Simulation summary

chalcopyrite copper aluminum sulfide by PET-OMAD-S (machine-learned potential) → unit cell volume (Z = 4) 288.8 Å³
K<sub>2</sub>AgMoF<sub>6</sub> [Fm-3m] by r²SCAN+U → unit cell volume 685.2 Å³, number of formula units Z 4
AlB2P2Sb [P3m1] by BEEF-vdW → unit cell volume (Z = 1) 102.5 Å³
Mg2CdZnTe4 [P3m1] by DFT-PBEsol → unit cell volume (8 atoms) 257.8 Å³